Calculated properties

With r2SCAN+rVV10, we obtain for Ag₃TaSe₄ in P4̄3m a molar heat capacity at constant volume at 50 K of 84.8 J/(mol K), a molar heat capacity at constant volume at 100 K of 144.0 J/(mol K), a molar heat capacity at constant volume at 200 K of 181.6 J/(mol K), a molar heat capacity at constant volume at 298 K of 191.2 J/(mol K), a molar heat capacity at constant volume at 600 K of 197.6 J/(mol K) and a molar heat capacity at constant volume at 1000 K of 198.4 J/(mol K).

With r2SCAN+rVV10, we obtain for Sr(OH)2·H2O in Pmc21 a molar heat capacity at constant volume at 50 K of 18.4 J/(mol K), a molar heat capacity at constant volume at 100 K of 50.4 J/(mol K), a molar heat capacity at constant volume at 200 K of 90.4 J/(mol K), a molar heat capacity at constant volume at 298 K of 112.8 J/(mol K), a molar heat capacity at constant volume at 600 K of 144.8 J/(mol K) and a molar heat capacity at constant volume at 1000 K of 162.4 J/(mol K).